Calculated properties

formula	space group	case	theory	remark	result
ScPd2Au8	C2/m	-	r2SCAN	-	calculated electronic band gap 0.00 eV
Ba2Ta5O9	P4/mmm	-	the RPA on formation and cohesion (on r2SCAN's orbitals)	-	atomisation energy per atom within the random phase approximation (RPA) 6.91 eV atom⁻¹; RPA energy of formation ΔE$_{f}$ -2.79 eV atom⁻¹
SrCoNiGe2	I-4m2	-	r2SCAN	-	d ln M/d ln V 0.74; bulk modulus 67.5 GPa
InCl$_{3}$	-	two-dimensional (2D) nanosheet	r2SCAN	-	ionization energy 8.56 eV
Ba$_{2}$P$_{2}$O$_{7}$	C2/m, No. 12	-	HSE06	-	calculated electronic band gap 6.47 eV
Tl$_{2}$Co$_{3}$Br$_{8}$	C2/m, No. 12	-	r2SCAN+U+rVV10 shifted to the HSE06 gap	-	real part of the refractive index for E ∥ b at 589 nm 2.07; n (λ = 589 nm, E at 4° to c) 2.09; principal refractive index at 589 nm (axis close to the bc-plane normal) 2.17
ScRuAl	I4mm, No. 107	-	r2SCAN	-	onset of interband transitions 0.47 eV; percentage of solar radiation absorbed by an opaque slab 49 %; visible light transmittance of a 10 nm film 23 %; width of the photon-energy range with hyperbolic dispersion 0.00 eV; mean imaginary dielectric constant ε₂ due to interband transitions at wavelengths of 800 to 2500 nm 22
Ca$_{3}$Al$_{2}$In$_{4}$	C2/m, No. 12	-	SG4	doubtful: it includes the strain energy of another functional's geometry	formation energy per atom -0.35 eV atom⁻¹